DFT results

Q: What does r2SCAN meta-GGA give for Co4Si (space group I4/m)?
A: The resistivity times mean free path along worst axis is 8.97 ×10⁻¹⁶ Ω m² and the spin polarisation of current is 71 %.

Task: estimate the r2SCAN meta-GGA result for Hf₄CN₂ (space group C2/m).
Answer: resistivity times mean free path along worst axis 23.5 ×10⁻¹⁶ Ω m²

Task: estimate the r2SCAN meta-GGA result for Y₄GeSiS₂ (space group I4̄m2).
Answer: resistivity times mean free path along worst axis 66.9 ×10⁻¹⁶ Ω m²

Task: estimate the r2SCAN meta-GGA result for Ti₅MnCo₆ (space group Cmmm).
Answer: resistivity times mean free path along worst axis 20.3 ×10⁻¹⁶ Ω m² and spin polarisation of current 33 %

Task: estimate the r2SCAN meta-GGA result for Zr2NiAu3Al2 (space group P3m1).
Answer: resistivity times mean free path along worst axis 47.5 ×10⁻¹⁶ Ω m²

Q: What does r2SCAN meta-GGA give for Au₈In₂Sb (space group P1̄)?
A: The resistivity times mean free path along worst axis is 20.7 ×10⁻¹⁶ Ω m².

Task: estimate the r2SCAN meta-GGA result for HfRhIrGa (space group I-4m2).
Answer: resistivity times mean free path along worst axis 98.4 ×10⁻¹⁶ Ω m²

Q: What does r2SCAN meta-GGA give for Sc8GaSn2 (space group C2/m)?
A: The resistivity times mean free path along worst axis is 43.0 ×10⁻¹⁶ Ω m² and the spin polarisation of current is 10 %.

Q: What does r2SCAN meta-GGA give for Ba₃SrCa₃ (space group P6/mmm)?
A: The resistivity times mean free path along worst axis is 109 ×10⁻¹⁶ Ω m² and the spin polarisation of current is -7 %.

Task: estimate the r2SCAN meta-GGA result for Pt₅GaSn (space group P4/mmm).
Answer: resistivity times mean free path along worst axis 15.6 ×10⁻¹⁶ Ω m²

Task: estimate the r2SCAN meta-GGA result for Ir₂ZnSn (space group I4/mmm).
Answer: resistivity times mean free path along worst axis 15.5 ×10⁻¹⁶ Ω m²

Task: estimate the r2SCAN meta-GGA result for YFeAl (space group Amm2).
Answer: resistivity times mean free path along worst axis 47.1 ×10⁻¹⁶ Ω m²